Computed values

PuTl₃F₇ (Cm, #8) was studied in r2SCAN, where its magnetization M equals 0.36 μB per atom.
Rb₃TmB₂O₆ (P3̄m1, #164) was studied in r2SCAN (remark: 4f levels left out), where its distance to the convex hull equals 0.0 meV per atom and its D_calc equals 4.78 g/cm³.
Within r2SCAN, Pt₃Pd (I4/mmm, #139) is found to have a D_calc of 18.77 g/cm³, a formation energy ΔE_cp relative to the most competing phases of -1 meV per atom and a density of states at the Fermi energy of 1.44 per eV per atom.
CuNbGe (Pnma, #62) was studied in r2SCAN, where its Nb 4d orbital occupancy per atom equals 4.4, its barycentre of the filled part of the Nb 4d band referenced to the Fermi energy equals -2.61 eV, its Cu 3d orbital occupancy per atom equals 9.7, its barycentre of the filled part of the Cu 3d band referenced to the Fermi energy equals -4.01 eV, its Ge 4s orbital occupancy per atom equals 1.3 and its barycentre of the filled part of the Ge 4s band referenced to the Fermi energy equals -10.08 eV.
ZrBaN₂ (P4/nmm, #129) (uniaxial [001] strain of -1.5%) was studied in HSE06 (remark: doubtful), where its conduction-band effective mass equals 0.32 mₑ.
Within r2SCAN+rVV10, Zr₂KTe₆ (Amm2, #38) is found to have a N(E_F) with SOC of 0.14 per eV per atom.
tugtupite (AlBeNa₄Si₄O₁₂Cl) was studied in r2SCAN, where its ordinary index of refraction n_o (E ⊥ c) equals 1.498 and its refractive index for light polarized along the c axis equals 1.501. In experiments on it, the refractive index is 1.496 (tugtupite, at 589 nm, in the basal plane) and the refractive index is 1.5 (tugtupite, at 589 nm, along c, translucent faceted specimens).
Within r2SCAN, UPH (P6̄m2, #187) is found to have a real relative permittivity (n² − k²) at 633 nm of 15 and an imaginary permittivity ε″ at 633 nm of 12.